Calculated properties

According to DFT-HSE06, a Zr-for-Ba substitution (next to 4 Al and 8 Ga) in Ba2Ga3Al [Fmmm] (substitution level 1/8) has a density of states within about 0.4 eV of the Fermi energy of 0.465 states/eV per atom.